HSE06 gives orthorhombic NaGaF₄ [Pbcn] a theoretical minimum direct energy gap of 7.88 eV and a bandgap calculated with spin–orbit coupling (SOC) of 7.87 eV.
r²SCAN gives tetragonal LaZnPO [P4/nmm] a band gap pressure coefficient of -20.9 meV/GPa, a theoretical slope of Eg versus the natural logarithm of volume of 1.64 eV, a theoretical dE_g^dir/d ln V of 1.64 eV and a K of 78.2 GPa.
HSE06 gives a neutral Ga interstitial (Gaᵢ) in tetragonal AuGa₂Se₄ [P4̄2m] (28-atom cell, μi = μi(pure element)) (remark: doubtful: it includes the strain energy of another functional's geometry) a defect formation energy of -2.62 eV.
r²SCAN predicts that monoclinic Mg₂Pd₄Ga₃(203̄) surface [C2/m] (top layer Ga, then Pd) has a shift of the outer Ga atoms toward the vacuum, relative to the slab midplane of -0.17 Å.
r2SCAN+rVV10 predicts that a film of SrSn₂As₂(0001) (R3̄m) on InSe(0001) (P6₃/mmc) (remark: this method failed a lab check: work of separation) has an ideal work of separation (W_sep) of 0.296 J m⁻².
r²SCAN gives trigonal RbBiOsO₆ [P312] an energy above the convex hull of 82 meV per atom, a cohesion energy of 4.36 eV atom⁻¹, a crystallographic density Dx of 5.84 g cm⁻³ and a formation energy with SOC of -1.169 eV atom⁻¹.
r2SCAN+rVV10 gives RbAuI6 [P-1] a C11 of 19.1 GPa, a C12 of 8.7 GPa, a C13 of 11.6 GPa, a C22 of 16.0 GPa, a C23 of 8.7 GPa and a C33 of 13.5 GPa.
r²SCAN gives monoclinic RbPd(SO₄)₂ [C2/m] a shortest S–O bond length of 1.45 Å, a shortest Pd–O bond length of 2.03 Å and a shortest Rb–O bond length of 2.96 Å.
r²SCAN gives monoclinic Li₅AlSi₂O₈ [C2] a theoretical minimum direct energy gap of 5.53 eV.
r2SCAN with HSE06 band edges gives Co at the Mg position (Co_Mg) in antifluorite dimagnesium stannide (growth conditions most conducive to defect formation) (remark: further charges may be stable) a defect formation enthalpy with the Fermi energy at midgap of 1.53 eV.
PBEsol gives orthorhombic Rb₃AuI₂ [Immm] a lowest zone-centre optic mode frequency (negative when imaginary) of 30.15 1/cm, an average high-frequency dielectric constant of 3.135 and a n_avg (long-wavelength limit, mean over directions) of 1.770.
r²SCAN predicts that orthorhombic Y₃NiRu [Pmmn] has a resistivity × MFP, worst axis of 25.8 ×10⁻¹⁶ Ω m².